Simulation summary

We ran r²SCAN+rVV10 on a-Ge₁₉S₃₂Sb₄₉ (remark: a learned potential made the glass; this method failed its lab check; its conductivities tend to be low) and found that its thermal conductivity at 300 K from Allen-Feldman theory is 0.162 W/mK and its thermal diffusivity at 300 K is 0.118 mm²/s.

We ran r²SCAN+rVV10 on amorphous Si40N35H25 at 2.355 g/cm³ (remark: a learned potential made the glass; this method failed its lab check; its conductivities tend to be low) and found that its thermal conductivity at 300 K from Allen-Feldman theory is 0.853 W/mK and its thermal diffusivity at 300 K is 0.457 mm²/s.

When a-Sn₀.₇₆In₀.₂₄O₁.₈₈ is calculated with r²SCAN+rVV10 (remark: a learned potential made the glass; this method failed its lab check; its conductivities tend to be low), the thermal conductivity at 300 K from Allen-Feldman theory is 0.843 W/mK and the thermal diffusivity at 300 K is 0.339 mm²/s.

When a-In₀.₉Sn₀.₁O₁.₅₅ is calculated with r²SCAN+rVV10 (remark: a learned potential made the glass; this method failed its lab check; its conductivities tend to be low), the thermal conductivity at 300 K from Allen-Feldman theory is 0.811 W/mK and the thermal diffusivity at 300 K is 0.328 mm²/s.